Simulation summary

crystal, symmetry, functional, compression modulus [GPa]
Ge4SSe3, No. 11, r²SCAN+rVV10, 29